Calculations on Ga3AlP3Sb in Pmm2 with PET-OMat-S (machine-learned potential) yield a unit cell volume of 183.5 Å³ and a number of formula units Z of 1.
With DFT (LDA), we obtain for Fe3Al2Ge3 in P-4n2, tetragonal a unit cell volume (32 atoms) of 403.2 Å³.
With GAM, we obtain for FeCoNi2 in P4/mmm, tetragonal a unit cell volume (4 atoms) of 45.32 Å³.
With PET-MAD-S 1.6 (machine-learned potential), we obtain for CdMgAuSn in F-43m, cubic a unit cell volume (16 atoms) of 339.9 Å³.
Calculations on Nb2In4Ga in P4/mbm, tetragonal with DFT-r2SCAN yield a unit cell volume (14 atoms) of 289.5 Å³.
Calculations on Sn3Si4Ge in Cm with DFT-r2SCAN yield a unit cell volume (16 atoms) of 409.5 Å³.
With DFT-PBE, we obtain for hexagonal TiB2 a unit cell volume of 25.74 Å³ and a number of formula units Z of 1.
Calculations on Zr2PtNiGe2 in R3m, rhombohedral with TPSS yield a unit cell volume (hexagonal axes) of 328.4 Å³, a number of formula units Z of 3 and a volume per atom of 18.24 Å³.